Calculated properties

- Pb5ZnSTe5 in P3m1: DFT-r2SCAN unit cell volume 488.0 Å³, number of formula units Z 1
- Cu2ZnPbS2Se2 in Fmm2, #42: PET-OMat-S (machine-learned potential) unit cell volume 729.5 Å³, number of formula units Z 4